Computed values

## YMnGa in Pnma
r2SCAN results
total magnetic moment: 0.00 μB/formula unit

## CoRuP in P4/nmm
r2SCAN+rVV10 results
magnetic moment: 0.00 μB/formula unit

## MgIn2S4 in Fd-3m
r2SCAN+rVV10 results
total magnetic moment: 0.00 μB per formula unit

## CsSnSiH in P3m1
HSE06 results
total magnetic moment per formula unit: 0.00 μB

## RhPdAs in Pnma
r2SCAN results
total spin moment: 0.00 μB/formula unit

## K3BiO in P21/m
r2SCAN+rVV10 results
net magnetic moment: 0.00 μB/formula unit

## CaCrNiAs2 in I-4m2
r2SCAN results
net moment: 2.02 μB/formula unit

## Ca2SnS4 in Pbam
r2SCAN+rVV10 results
total magnetic moment: 0.00 μB/formula unit

## Ho2Fe3Al in R-3m
r2SCAN results
remark: 4f moments left out
magnetic moment per formula unit: 0.00 μB

## 3R-NbS2 in R3m
r2SCAN results
remark: the magnetic order is undecided
magnetic moment per formula unit: 0.85 μB

## CrVO4 in P-421m
PBE+U results
magnetic moment: 3.0 μB/formula unit

## TiCo2 in C2/m
PBEsol results
remark: doubtful
magnetic moment per formula unit: 0.07 μB